First-principles data

## La5Se7 (C2/m)
r²SCAN results
cell volume (Z = 2): 730.1 Å³

## orthorhombic Mg$_{2}$ZnHgTe$_{4}$ (Aem2)
PBEsol results
cell volume: 1031 Å³
number of atoms in the cell: 32

## RbMg13 (Fm-3c)
r²SCAN results
cell volume (112 atoms): 3005 Å³

## cubic Mg$_{4}$ZnCd$_{3}$In$_{4}$ (P$\bar{4}$3m)
MS-PBEl results
cell volume: 291.9 Å³
number of atoms in the cell: 12

## hexagonal KZnAs (P$\bar{6}$m2)
HSEsol results
cell volume (3 atoms): 77.91 Å³
volume per atom: 25.97 Å³

## Na2IF (P4/mmm)
PBEsol results
cell volume: 101.2 Å³
number of atoms in the cell: 4

## trigonal Hf$_{2}$MoC$_{3}$ (P$\bar{3}$m1)
r²SCAN results
cell volume: 70.02 Å³
number of atoms in the cell: 6
volume per atom: 11.67 Å³

## tetragonal GdScSi$_{4}$ (I$\bar{4}$m2)
MACE-MPA-0 (machine-learned potential) results
cell volume (12 atoms): 216.1 Å³

## trigonal CoNiCu (P3m1)
EAM (force field) results
cell volume: 33.78 Å³
number of atoms in the cell: 3

## tetragonal LiI (I4/mmm)
r2SCAN+rVV10 results
cell volume: 251.0 Å³
number of atoms in the cell: 8
volume per atom: 31.37 Å³

## beta-GaS
r2SCAN+D3(BJ) results
cell volume: 172.0 Å³
number of formula units Z: 4

## orthorhombic Li$_{2}$Cu$_{2}$O$_{3}$ (Immm)
r²SCAN results
cell volume (Z = 2): 150.8 Å³
volume per atom: 10.77 Å³